cubic Fr2TeCl6 (Fm-3m, No. 225), +2.4% biaxial strain parallel to (110)
functional: DFT-PBEsol
remark: doubtful
m_e*: 0.69 m_e

rhombohedral yttrium carbodiimide (Y2(CN2)3) (R-3c, No. 167), Ca atom occupying an Y lattice site
functional: r²SCAN with HSE06 band edges
remark: further charges may be stable
E_ZPL (electron capture, initial charge 0): 4.00 eV
reorganization energy for electron capture by the q = 0 defect: 0.80 eV
⟨ħω⟩ (e⁻ capture, initial q = 0): 58 meV
lower bound on the electron–phonon coupling strength (Huang–Rhys S) for electron capture at defect charge 0: 13.7
classical NMP barrier (e⁻ capture, initial charge state 0): 3.24 eV
peak emission energy E_em for electron capture at charge 0 (if radiative): 3.21 eV

Rb2LaYS4 (P2/m)
functional: r²SCAN+rVV10
Y–S nearest-neighbor distance: 2.77 angstrom
La–S nearest-neighbor distance: 2.88 angstrom
Rb–S nearest-neighbor distance: 3.29 angstrom

orthorhombic rubidium tetracyanoplatinate(II) (Rb2Pt(CN)4) (Imma, No. 74)
functional: DFT-r2SCAN
electron effective mass along the a axis: 0.33 m_e
b-axis electron effective mass: 1.6 m_e
electron effective mass along the c axis: 1.8 m_e

orthorhombic SrSn2Te3 (Immm, No. 71)
functional: DFT-PBEsol
E_form: -0.7 eV/atom

monoclinic K2Mg(SO4)2·6H2O (P2_1/c, No. 14)
functional: DFT-r2SCAN
m_e* at 6° from c: 0.52 m_e
CB effective mass m_e* at 6° from the a* direction: 0.54 m_e
b-axis electron effective mass: 0.55 m_e

trigonal Sn3TeSe5 (P3m1, No. 156)
functional: rVV10
computed band-gap energy: 0.0 eV

cubic Ba2MnTaO6 (Fm-3m, No. 225)
functional: MGGAC
computed band-gap energy: 0.0 eV

monoclinic Cs2Ga2As2O (C2/m, No. 12)
functional: DFT (LDA)
V/N: 25 Å³ per atom

C5A3 (pentacalcium trialuminate), holes in the valence band
functional: HSE06 + spin-orbit coupling
remark: The holes are so heavy that they may hop rather than move in bands, which the calculation assumes
peak τ-scaled power factor σS²/τ at 300 K: 4.2 ×10¹⁰ W/(m K² s)
peak τ-scaled power factor σS²/τ at 600 K: 4.9 ×10¹⁰ W/(m K² s)
peak τ-scaled power factor σS²/τ at 900 K: 5.0 ×10¹⁰ W/(m K² s)

tetragonal LaYMn4Ge4 (P4/mmm, No. 123)
functional: DFT-r2SCAN
La 5d contribution to N(E_F) in states per eV per La atom: 1.15
La 4f contribution to N(E_F) in states per eV per La atom: 0.059
Y 4d contribution to N(E_F) in states per eV per Y atom: 0.30
Mn 3d contribution to N(E_F) in states per eV per Mn atom: 0.52
Ge 4s contribution to N(E_F) in states per eV per Ge atom: 0.030
Ge 4p contribution to N(E_F) in states per eV per Ge atom: 0.17

orthorhombic BaCaMgTe3 (Cmcm, No. 63), holes in the valence band
functional: r²SCAN + spin-orbit coupling
maximum S²σ/τ at 300 K for abs(S) ≥ 100 μV/K: 5.1 ×10¹⁰ W/(m K² s)